DFT results

compound & symmetry & case & method & remark & total energy minus that of the P-6m2 configuration in which 0% of pairs are unlike [meV/atom] \\
\hline
WMoSe4 & P-6m2 & P-6m2 order with 50% unlike pairs & mBEEF & doubtful: it includes the strain energy of another functional's geometry & -2.008 \\